At the r2SCAN+rVV10 level, InZnPbCl5 in C2/c, No. 15 shows a mean Bader charge (Pb) of 1.35 e, a mean Bader charge (Zn) of 1.19 e, a mean Bader charge (In) of 0.83 e and a mean Bader charge (Cl) of -0.67 e.

According to r2SCAN, Sc2PdGa in P4/mmm has a mean Bader charge (Sc) of 1.53 e, a mean Bader charge (Pd) of -1.72 e and a mean Bader charge (Ga) of -1.34 e.

At the r2SCAN level, Al2Ga3Y in C2/c, No. 15 shows a mean Bader charge (Y) of 1.59 e, a mean Bader charge (Ga) of -0.64 e and a mean Bader charge (Al) of 0.17 e.

According to r2SCAN+rVV10, ordered Y3SiTe1.5S0.5 in C2/m, No. 12 has a mean Bader charge (Y) of 1.71 e, a mean Bader charge (Si) of -2.18 e, a mean Bader charge (Te) of -1.42 e and a mean Bader charge (S) of -1.65 e.